First-principles data

compound  symmetry  functional  result
VPd3Pt2  Cmmm  r²SCAN  mean spins with what they induce (V) 1.39 μB
Ga2MnTeSe3  P1  r2SCAN+rVV10  mean spins with what they induce (Mn) 5 μB
WOF3  P212121  r2SCAN+U  mean spins with what they induce (W) 1 μB
RhSc6O12  R-3  r²SCAN  mean spins with what they induce (Rh) 3 μB